LDA predicts that a neutral hafnium interstitial in Hf2ZrS4Se2 [P3m1, trigonal] (vs. pure elements, 36 atoms/cell) (remark: doubtful: it includes the strain energy of another functional's geometry) has a formation enthalpy of -2.1 eV.

PBEsol gives a neutral rhodium-on-aluminum antisite defect (site 5 of 6) in Ir3RhAl6 [P3m1, trigonal] (vs. pure elements, 30 atoms/cell) a formation enthalpy of 2.2 eV.

r2SCAN gives the neutral oxygen vacancy in Li2CaSiO4 [I-42m, tetragonal] (O-rich chemical potentials) a formation enthalpy of 6.5 eV.

PBEsol gives the neutral lanthanum vacancy in SrLaTi2O6 [I-42m, tetragonal] (vs. pure elements, 40 atoms/cell) a formation enthalpy of 3.6 eV.

PBEsol gives a neutral aluminum-on-scandium antisite defect in Sc2Ga2Al [P4/mbm, tetragonal] (vs. pure elements, 30 atoms/cell) a formation enthalpy of 1.8 eV.

HSE06 predicts that a neutral Sc vacancy (13-fold site) in Sc3Se [P1] (32-atom cell, Sc-rich) (remark: doubtful: it includes the strain energy of another functional's geometry) has a formation enthalpy of 1.1 eV.

PBEsol gives the neutral manganese vacancy (next to 1 Cr and 6 Te) in Mn2TiCrTe6 [R3, rhombohedral] (vs. pure elements, 30 atoms/cell) a formation enthalpy of 0.2 eV.

HSE06 predicts that the neutral selenium vacancy (site 1 of 6) in PdZrMoSe6 [Cm, monoclinic] (vs. pure elements, 27 atoms/cell) (remark: doubtful: it includes the strain energy of another functional's geometry) has a formation enthalpy of 0.9 eV.

HSE06 gives neutral helium in an interstitial position in KAgZrF6 [P312, trigonal] (vs. pure elements, 27 atoms/cell) a formation enthalpy of 0.1 eV.

PBEsol predicts that a neutral B interstitial in CaPdGa2Ge [I4mm] (25-atom cell, from the pure elements) has a formation enthalpy of 2.1 eV.

r2SCAN predicts that a neutral Ge vacancy (site 2 of 3) in La2Pt3AgGe4 [P-4m2] (30-atom cell, from the pure elements) has a formation enthalpy of 1.4 eV.

PBEsol gives the neutral boron vacancy (next to 1 B) in W3RhB3 [Cmcm, orthorhombic] (vs. pure elements, 42 atoms/cell) a formation enthalpy of 1.3 eV.

MACE-MPA-0 (machine-learned potential) gives the neutral germanium vacancy in Mn2CuGe [P4/mmm, tetragonal] (vs. pure elements, 32 atoms/cell) a formation enthalpy of 2.3 eV.

PET-OMat-S (machine-learned potential) predicts that a neutral B interstitial in Yb4Os7Ge6 [Im-3m] (34-atom cell, from the pure elements) has a formation enthalpy of 0.9 eV.

r²SCAN+rVV10 gives the neutral molybdenum vacancy in V2MoO8 [Cmm2, orthorhombic] (Mo-rich chemical potentials) a formation enthalpy of 11.4 eV.

r2SCAN predicts that a neutral Sb vacancy (site 1 of 2) in In3NPSb [Cm] (36-atom cell, from the pure elements) has a formation enthalpy of 0.7 eV.